trigonal CsLiTeCl₆ in #149 was studied in DFT (LDA), where its unit-cell volume equals 270.6 Å³ and its number of atoms in the cell equals 9. Within DFT-r2SCAN, orthorhombic TiReAs₂ in #26 is found to have a unit cell volume (8 atoms) of 129.9 Å³.